Computed values

Hg3S2Se (C2/c) by PBEsol -> volume of the unit cell 593.0 Å³, number of atoms in the cell 24
As2CaCo2 (P-3m1) by PET-OMat-S (machine-learned potential) -> volume of the unit cell 89.19 Å³, number of formula units Z 1
IrPtGe4 (I41/amd) by r2SCAN -> volume of the unit cell 422.1 Å³, number of atoms in the cell 24
MoNb2Zn (P4/mmm) by PET-OMat-S (machine-learned potential) -> volume of the unit cell 66.88 Å³, number of atoms in the cell 4
Cl3F (Cmc21) by r2SCAN+D3(BJ) -> volume of the unit cell 385.6 Å³, number of formula units Z 4, volume per atom 24.10 Å³
SrCa2Ag3 (P4/mmm) by r2SCAN -> volume of the unit cell 158.9 Å³, number of formula units Z 1, volume per atom 26.49 Å³
Ca2BiVO6 (I4/m) by PBE -> volume of the unit cell 267.8 Å³, number of formula units Z 2
B2FeIrSc (I-4m2) by r2SCAN+rVV10 -> volume of the unit cell 113.9 Å³, number of atoms in the cell 10